| compound | symmetry | functional | result |
|---|---|---|---|
| VZr₆Sb₂ | P6̄2m, #189 | r²SCAN | formation energy relative to the convex hull 18 meV per atom; atomization energy per atom 5.37 eV/atom; Fermi-level density of states 0.76 per eV per atom; band-structure Sommerfeld coefficient γ_band 16.20 mJ/(mol K²); ρ_calc 7.06 g/cc; formation energy per atom including spin-orbit coupling -0.495 eV/atom |
| NbV3W | C2/m | r²SCAN | formation energy relative to the convex hull 87 meV per atom; atomization energy per atom 5.68 eV/atom; Fermi-level density of states 1.20 per eV per atom; band-structure Sommerfeld coefficient γ_band 14.15 mJ/(mol K²); ρ_calc 9.63 g/cc; formation energy per atom including spin-orbit coupling 0.007 eV/atom |
| AlZn₃Ni₁₂ | P4/mmm, #123 | r²SCAN | formation energy relative to the convex hull 17 meV per atom; atomization energy per atom 4.17 eV/atom; Fermi-level density of states 0.63 per eV per atom; band-structure Sommerfeld coefficient γ_band 23.7 mJ/(mol K²); ρ_calc 8.75 g/cc |
| GaAuCuMg₃Y₃ | P6̄, #174 | r²SCAN | formation energy relative to the convex hull 13 meV per atom; atomization energy per atom 3.58 eV/atom; Fermi-level density of states 0.61 per eV per atom; band-structure Sommerfeld coefficient γ_band 12.87 mJ/(mol K²); ρ_calc 5.56 g/cc; formation energy per atom including spin-orbit coupling -0.525 eV/atom |
| SnGa₃Rh₄ | I4/mmm, #139 | r²SCAN | formation energy relative to the convex hull 71 meV per atom; atomization energy per atom 4.79 eV/atom; Fermi-level density of states 0.31 per eV per atom; band-structure Sommerfeld coefficient γ_band 5.92 mJ/(mol K²); ρ_calc 10.65 g/cc; formation energy per atom including spin-orbit coupling -0.592 eV/atom |
| Mo₁₃W₂ | P1̄, #2 | r²SCAN | formation energy relative to the convex hull 4 meV per atom; atomization energy per atom 5.94 eV/atom; Fermi-level density of states 0.52 per eV per atom; band-structure Sommerfeld coefficient γ_band 18.6 mJ/(mol K²); ρ_calc 11.4 g/cc; formation energy per atom including spin-orbit coupling 0.005 eV/atom |
| Ba8RhAu4 | R-3m | r²SCAN | formation energy relative to the convex hull 37 meV per atom; atomization energy per atom 3.26 eV/atom; Fermi-level density of states 0.69 per eV per atom; band-structure Sommerfeld coefficient γ_band 21.2 mJ/(mol K²); ρ_calc 5.85 g/cc; formation energy per atom including spin-orbit coupling -0.525 eV/atom |
| Ba2IrCu | R3m | r2SCAN+rVV10 | formation energy relative to the convex hull 26 meV per atom; atomization energy per atom 4.19 eV/atom; Fermi-level density of states 0.35 per eV per atom; band-structure Sommerfeld coefficient γ_band 3.28 mJ/(mol K²); ρ_calc 6.41 g/cc; formation energy per atom including spin-orbit coupling -0.132 eV/atom |
| Fe₄YbGe₂ | P4₂/mnm, #136 | r²SCAN | formation energy relative to the convex hull 75 meV per atom; atomization energy per atom 4.27 eV/atom; Fermi-level density of states 0.70 per eV per atom; band-structure Sommerfeld coefficient γ_band 11.55 mJ/(mol K²); ρ_calc 8.48 g/cc; formation energy per atom including spin-orbit coupling -0.218 eV/atom |
| Ru2Rh6Pt | C2/m | r²SCAN | formation energy relative to the convex hull 23 meV per atom; atomization energy per atom 5.65 eV/atom; Fermi-level density of states 1.07 per eV per atom; band-structure Sommerfeld coefficient γ_band 22.77 mJ/(mol K²); ρ_calc 13.54 g/cc; formation energy per atom including spin-orbit coupling 0.002 eV/atom |
| In₃La₅Br | P6₃/mcm, #193 | r²SCAN | formation energy relative to the convex hull 0.0 meV per atom; atomization energy per atom 3.97 eV/atom; Fermi-level density of states 0.74 per eV per atom; band-structure Sommerfeld coefficient γ_band 15.75 mJ/(mol K²); ρ_calc 6.38 g/cc |
| Mg2Pd4AuSb | R-3m | r²SCAN | formation energy relative to the convex hull 40 meV per atom; atomization energy per atom 3.79 eV/atom; Fermi-level density of states 0.35 per eV per atom; band-structure Sommerfeld coefficient γ_band 6.64 mJ/(mol K²); ρ_calc 10.01 g/cc; formation energy per atom including spin-orbit coupling -0.565 eV/atom |
| Bi₂RhSr | Cmcm, #63 | r2SCAN+rVV10 | formation energy relative to the convex hull 48 meV per atom; atomization energy per atom 3.78 eV/atom; Fermi-level density of states 0.39 per eV per atom; band-structure Sommerfeld coefficient γ_band 3.68 mJ/(mol K²); ρ_calc 8.94 g/cc; formation energy per atom including spin-orbit coupling -0.532 eV/atom |
| U2PtSi2 | C2/m | r²SCAN | formation energy relative to the convex hull 91 meV per atom; atomization energy per atom 5.83 eV/atom; Fermi-level density of states 0.82 per eV per atom; band-structure Sommerfeld coefficient γ_band 9.65 mJ/(mol K²); ρ_calc 12.7 g/cc; formation energy per atom including spin-orbit coupling -0.648 eV/atom |
| Ca₂SrGe₆ | P6/mmm, #191 | r²SCAN | formation energy relative to the convex hull 141 meV per atom; atomization energy per atom 3.67 eV/atom; Fermi-level density of states 0.41 per eV per atom; band-structure Sommerfeld coefficient γ_band 8.64 mJ/(mol K²); ρ_calc 4.64 g/cc |
| Ag3Au5 | Pmm2 | r²SCAN | formation energy relative to the convex hull 9 meV per atom; atomization energy per atom 3.27 eV/atom; Fermi-level density of states 0.28 per eV per atom; band-structure Sommerfeld coefficient γ_band 5.36 mJ/(mol K²); ρ_calc 15.6 g/cc; formation energy per atom including spin-orbit coupling -0.057 eV/atom |